DFT results

* NaAs in No. 19: r2SCAN+rVV10 total magnetic moment per formula unit 0.00 μB
* Mg6ZnFe17O31N in P1: DFT (r2SCAN) magnetic moment per formula unit 15.00 μB
* ZnBe3Te4 in I-42m: r2SCAN+rVV10 total magnetic moment 0.00 μB per formula unit
* NiMg2O3 in No. 164: r2SCAN+U (remark: the magnetic order is undecided) magnetic moment 2.00 μB/formula unit
* Au2La in No. 74: DFT (PBE) magnetic moment per formula unit 0.00 μB
* BeP2 in I-42d: hybrid DFT (HSE06) total magnetic moment 0.00 μB per formula unit
* CdI2-type FeBr2 in No. 164: DFT (PBE) net moment 0.00 μB/formula unit
* Fe5AsN4 in No. 25: r2SCAN+rVV10 net moment 0.00 μB/formula unit